Simulation summary

At the r2SCAN with spin–orbit coupling level, MnNi4Pt5 (space group Pmmm) shows a net spin magnetization of 0.06 T.

When MnAu4 (Ni4Mo type, I4/m) is measured, the saturation moment per atom is 0.83 μB (extrapolated to 0 K). According to r2SCAN with spin–orbit coupling, MnAu4 (space group Immm) has a net spin magnetization of 0.59 T.

According to r2SCAN with spin–orbit coupling, K2FeF6 (space group C2/m) has a net spin magnetization of 0.37 T.

At the r2SCAN with spin–orbit coupling level, MnCrF5 (space group C2/c) shows a net spin magnetization of 1.03 T.

According to r2SCAN with spin–orbit coupling, Y2Co3P4 (space group P-4m2) has a net spin magnetization of 0.06 T.

According to r2SCAN with spin–orbit coupling, MnFe14Si (space group Cmmm) has a net spin magnetization of 2.41 T.

At the r2SCAN with spin–orbit coupling level, Mn2Fe5Al (space group I4/mmm) shows a net spin magnetization of 1.45 T.

Experiment gives YNi3 (R-3m) a saturation moment per atom of 0.04 μB. At the r2SCAN with spin–orbit coupling level, PuNi3-type YNi3 shows a net spin magnetization of 0.14 T.

At the r2SCAN with spin–orbit coupling level, ZrNb2Fe9 (space group R-3m) shows a net spin magnetization of 1.32 T.

According to r2SCAN with spin–orbit coupling, CrPt2Cu (space group P4/mmm) has a net spin magnetization of 0.69 T.

According to r2SCAN with spin–orbit coupling, Sc3Ni8Rh (space group R3m) has a net spin magnetization of 0.19 T.

According to r2SCAN with spin–orbit coupling, FeNi14Zn (space group Amm2) has a net spin magnetization of 0.85 T.

According to r2SCAN with spin–orbit coupling, V6Cr5Ir (space group Immm) has a net spin magnetization of 0.15 T.

At the r2SCAN with spin–orbit coupling level, Mn(PO4)F (space group P-1) shows a net spin magnetization of 0.45 T.

At the r2SCAN with spin–orbit coupling level, Ca3EuBr8 (space group R-3m) shows a net spin magnetization of 0.21 T.

According to r2SCAN with spin–orbit coupling, Fe3Ni12Ge (space group P4/mmm) has a net spin magnetization of 1.13 T.

According to r2SCAN with spin–orbit coupling, FeNiIr4Ga2 (space group P4/mmm) has a net spin magnetization of 0.69 T.

At the r2SCAN with spin–orbit coupling level, NbNi6Zn (space group P4/mmm) shows a net spin magnetization of 0.06 T.

According to r2SCAN with spin–orbit coupling, Ta6Cr5Ru (space group Immm) has a net spin magnetization of 0.20 T.

At the r2SCAN with spin–orbit coupling level, ThCo2Si2 (space group I4/mmm) shows a net spin magnetization of 0.21 T.

At the r2SCAN with spin–orbit coupling level, Mn3Ni9Ga3Al (space group Pm-3m) shows a net spin magnetization of 0.95 T.

According to r2SCAN with spin–orbit coupling, Fe3Pd2 (space group P4/mmm) has a net spin magnetization of 1.71 T.

According to r2SCAN with spin–orbit coupling, Mg2MnTi3S8 (space group R-3m) has a net spin magnetization of 0.29 T.

At the r2SCAN with spin–orbit coupling level, Y2Fe2Co15 (space group R-3m) shows a net spin magnetization of 1.47 T.

At the r2SCAN with spin–orbit coupling level, MgCr2Se4 (space group Fd-3m) shows a net spin magnetization of 0.45 T.

At the r2SCAN with spin–orbit coupling level, CrVO2Br2 (space group Pmm2) shows a net spin magnetization of 0.55 T.

According to r2SCAN with spin–orbit coupling, Cs3MnH6 (space group Fm-3m) has a net spin magnetization of 0.23 T.

According to r2SCAN with spin–orbit coupling, Mo3Co2N (space group P4_132) has a net spin magnetization of 0.47 T.

According to r2SCAN with spin–orbit coupling, Cr2Ni9Pd (space group P4/mmm) has a net spin magnetization of 0.38 T.

According to r2SCAN with spin–orbit coupling, Co3Al2Si (space group P4/mmm) has a net spin magnetization of 0.25 T.

According to r2SCAN with spin–orbit coupling, RbK2VBr6 (space group R3) has a net spin magnetization of 0.07 T.

At the r2SCAN with spin–orbit coupling level, CaCu5-type lanthanum pentanickel shows a net spin magnetization of 0.25 T.